compound & symmetry & theory & result \\
\hline
L12 CeAl₃ & - & PET-OMat-S (machine-learned potential) & unit cell volume 81.98 Å³; number of formula units Z 1; volume per atom 20.49 Å³ \\
Ge₇C & Pmm2 & PBEsol & unit cell volume (8 atoms) 157.3 Å³ \\
Co₃SnSi₂ & P1 & r²SCAN & unit cell volume (24 atoms) 295.7 Å³; volume per atom 12.32 Å³ \\
Cr₇C₃ & Pnma & AM05 & unit cell volume 362.0 Å³; number of atoms in the cell 40 \\
Mg₃Ag₃Sn & P6₃/m & r²SCAN & unit cell volume (14 atoms) 273.0 Å³ \\
Hf₂HgB₂Te & P3̄m1 & r2SCAN+rVV10 & unit cell volume 201.2 Å³; number of atoms in the cell 12 \\
K2ZnSiO4 & Pca21 & r²SCAN & unit cell volume 917.1 Å³; number of formula units Z 8 \\
CsZnI₃ & Cmc2₁ & r²SCAN & unit cell volume 900.1 Å³; number of atoms in the cell 20 \\
Al₂Te₂S₃ & C2/m & HSE06+D3(BJ) & unit cell volume (Z = 2) 335.1 Å³ \\
AgVF₆ & P2₁/c & r²SCAN & unit cell volume 230.4 Å³; number of formula units Z 2; volume per atom 14.40 Å³ \\
MnP-type PtGe & Pnma & rev-vdW-DF2 & unit cell volume 133.0 Å³; number of atoms in the cell 8; volume per atom 16.63 Å³ \\
Au₃Si & Cmmm & r2SCAN+SOC & unit cell volume (8 atoms) 137.0 Å³ \\
ScAlO₃ & R3m & TPSS & unit cell volume (hexagonal axes, Z = 3) 152.1 Å³ \\
HfIrSi & Pnma & HSE06 & unit cell volume 187.7 Å³; number of formula units Z 4; volume per atom 15.64 Å³ \\
Ru₅Co & P4/mmm & PET-OMat-S (machine-learned potential) & unit cell volume (Z = 1) 79.84 Å³; volume per atom 13.31 Å³ \\
NbAs & I4₁md & r²SCAN & unit cell volume 140.6 Å³; number of atoms in the cell 8 \\
sellaite (MgF₂) & - & PET-OMat-S (machine-learned potential) & unit cell volume 68.15 Å³; number of formula units Z 2 \\
CaScCo₂Pb₂ & P3̄m1 & HSE06 & unit cell volume (6 atoms) 125.0 Å³ \\
CdTe & R3̄m & rev-vdW-DF2 & unit cell volume (hexagonal axes, Z = 6) 391.0 Å³; volume per atom 32.59 Å³ \\
perovskite FeTiO₃ & - & r2SCAN+U & unit cell volume (Z = 4) 202.8 Å³ \\
diopside (CaMgSi₂O₆) & C2/c & r²SCAN & unit cell volume 439.6 Å³; number of formula units Z 4; volume per atom 10.99 Å³ \\
PtO & Fm3̄m & PBEsol & unit cell volume 94.03 Å³; number of atoms in the cell 8; volume per atom 11.75 Å³ \\
ZnSnGePAs & P1 & LDA & unit cell volume 104.4 Å³; number of formula units Z 1; volume per atom 20.89 Å³ \\
Ag₂CoIn₃Sn₂ & Pm & PBE & unit cell volume (Z = 1) 178.9 Å³; volume per atom 22.37 Å³ \\